Crystal & Symmetry & Theory & avg. 1NN shell distance (Pd site) [Å] \\
\hline
AgPd$_{2}$S$_{4}$ & P2/m & DFT-r2SCAN & 2.387 \\